DFT results

1. Sb$_{10}$Se$_3$ (space group R$\bar{3}$m): r2SCAN+rVV10 unit cell volume (hexagonal axes, Z = 3) 1149 Å³